DFT results

formula  symmetry  theory  result
La2CoGe2  C2/m  r2SCAN  volume of the unit cell 464.2 Å³; number of atoms in the cell 20; volume per atom 23.21 Å³
Hf4MgGaN2  P-6m2  optB88-vdW  volume of the unit cell 130.6 Å³; number of formula units Z 1
InTe  R3m  PET-MAD-S 1.6+D3(BJ) (machine-learned potential)  volume of the unit cell (hexagonal axes) 422.5 Å³; number of formula units Z 6
RbAlBr5Cl  P1  PBEsol  volume of the unit cell (Z = 1) 297.6 Å³
In3Te4  R-3m  PBE+D3(BJ)  volume of the unit cell (hexagonal axes, 21 atoms) 634.7 Å³; volume per atom 30.22 Å³
Ba2GaAs2I  P-4m2  r2SCAN  volume of the unit cell 204.0 Å³; number of formula units Z 1
pyrite-type PdSe2  -  HSE06  volume of the unit cell (12 atoms) 239.4 Å³
Rb4Hf4Ge3O16  Pba2  r²SCANh  volume of the unit cell 1098 Å³; number of atoms in the cell 54
LaTiNbIr2  I-4m2  r2SCAN  volume of the unit cell 206.3 Å³; number of atoms in the cell 10
Cu3Co4Ni5  Pmm2  EAM (force field)  volume of the unit cell (Z = 1) 134.3 Å³; volume per atom 11.19 Å³
Fe6PtCo  P4/mmm  PET-OMat-S (machine-learned potential)  volume of the unit cell (Z = 1) 98.71 Å³; volume per atom 12.34 Å³
Li2CdGeS4  Pmn21  r2SCAN  volume of the unit cell (Z = 2) 341.3 Å³
InTiPt6  P4/mmm  LDA  volume of the unit cell 120.0 Å³; number of formula units Z 1
VNb2W3  P4/mmm  vdW-DF3-opt2  volume of the unit cell (6 atoms) 95.73 Å³; volume per atom 15.96 Å³
AgCdAlTe3  Cm  PET-MAD-S 1.6 (machine-learned potential)  volume of the unit cell 386.2 Å³; number of formula units Z 2; volume per atom 32.18 Å³
Pd12In3Sn  P4/mmm  r2SCAN  volume of the unit cell 256.1 Å³; number of formula units Z 1; volume per atom 16.00 Å³
Cr3Si-type Nb3Pt  -  PET-OMAD-S (machine-learned potential)  volume of the unit cell (8 atoms) 135.2 Å³
NiPt6Ge  Fmmm  r2SCAN  volume of the unit cell 471.7 Å³; number of formula units Z 4
TlRhMo2O8  P-3m1  r2SCAN  volume of the unit cell 206.9 Å³; number of atoms in the cell 12; volume per atom 17.24 Å³
Zn3HgSeSTe2  P3m1  MACE-MPA-0 (machine-learned potential)  volume of the unit cell 219.8 Å³; number of formula units Z 1; volume per atom 27.47 Å³
GaAl2N3  I4/mmm  LDA  volume of the unit cell 102.3 Å³; number of atoms in the cell 12; volume per atom 8.522 Å³
Cu2HgSiSe2Te2  Fmm2  mBEEF  volume of the unit cell 807.3 Å³; number of atoms in the cell 32
K3Hg2ZnF9  P-3m1  r2SCAN  volume of the unit cell 247.2 Å³; number of atoms in the cell 15
BaSi6  C2/m  r²SCAN+rVV10  volume of the unit cell 309.5 Å³; number of atoms in the cell 14